First-principles data

[r²SCAN] YScNi2B2C2 in P4mm, #99: E_hull = 26 meV per atom, E_coh per atom = 6.23 eV per atom, total DOS at the Fermi energy = 0.17 per eV per atom, band value of the electronic specific heat coefficient = 3.20 mJ/(mol K²), ρ = 5.42 g/cm³
[r²SCAN] Hf2ZrFe4Si4 in Immm: E_hull = 27 meV per atom, E_coh per atom = 5.67 eV per atom, total DOS at the Fermi energy = 0.44 per eV per atom, band value of the electronic specific heat coefficient = 11.3 mJ/(mol K²), ρ = 8.13 g/cm³, heat of formation with spin-orbit effects included = -0.604 eV per atom